compound & symmetry & theory & calculated band gap in one spin channel [eV] \\
\hline
Sr2NiFeO6 & #225 & DFT-HSE06 & 2.60 \\
Ba2InHfO6 & #225 & DFT-HSE06 & 6.52 \\
CuCr5Se8 & F-43m & DFT-HSE06 & 2.37 \\
ZnPtAsO6 & #163 & DFT-HSE06 & 4.32 \\
Ca3AcTi4O12 & Pm & DFT-HSE06 & 4.36 \\
Cu3MnGa2Se6 & #43 & DFT-HSE06 & 2.09 \\
Sr5Fe3W2O15 & I4/m & DFT-HSE06 & 3.90 \\
Ag2CoF6 & P42/mnm & DFT-HSE06 & 3.03 \\